Simulation summary

[DFT (PBE)] UPtGe (Pnma, No. 62), species: ice, start: crystal: energy liberated by reaction with solid H2O = 1.34 eV per molecule, first-step gravimetric water uptake from ice, relative to the starting solid = 3.1 %
[a search for the first reaction (r²SCAN), in part estimated by learned potentials] NaUN₂ (P6₃/mmc, No. 194) (remark: the crystal is unstable): energy liberated by reaction with solid H2O = 1.76 eV per molecule
[r2SCAN meta-GGA] UCuP₂ (I4/mmm, No. 139) (remark: the crystal is unstable): energy liberated by reaction with solid H2O = 1.70 eV per molecule
[r2SCAN meta-GGA] U₃Si₂C₂ (I4/mmm, No. 139): energy liberated by reaction with solid H2O = 3.44 eV per molecule
[r2SCAN meta-GGA] MgAc2ZrO6 (R-3): energy liberated by reaction with solid H2O = 0.51 eV per molecule
[r2SCAN meta-GGA] ZrGeO₄ (I4₁/amd, No. 141): energy liberated by reaction with solid H2O = 0.00 eV per molecule
[DFT (PBE)] UPS (I4mm, No. 107), species: ice, start: crystal: energy liberated by reaction with solid H2O = 0.41 eV per molecule, first-step gravimetric water uptake from ice, relative to the starting solid = 6.0 %
[r2SCAN meta-GGA] UCuAsN (P4/nmm, No. 129): energy liberated by reaction with solid H2O = 0.94 eV per molecule
[r2SCAN meta-GGA] UPSe (P4/nmm, No. 129): energy liberated by reaction with solid H2O = 1.14 eV per molecule